Calculations on fcc Al with PBE+D3 yield a cell volume V (4 atoms) of 64.16 Å³ and a volume per atom of 16.04 Å³.